Within r2SCAN+rVV10, an I4/mmm ZrH<sub>2</sub>(101)/Pa-3 FeS<sub>2</sub>(100) stack (remark: this method failed a lab check: work of separation) is found to have a work of separation of 1.60 J/m2.